According to PET-OMAD-S (machine-learned potential), HfGeSi2O8 in Immm, #71 has a lowest q = 0 optical phonon frequency ν_opt (minus sign if imaginary) of 30.43 cm-1, a coefficient of linear expansion at room temperature averaged over the three principal axes of 4.665 ×10⁻⁶ K⁻¹, a Grüneisen parameter at room temperature of 1.166, a C_p(300 K) of 204.1 J/(mol K) and a third-law entropy at 298.15 K of 169.3 J/(mol K).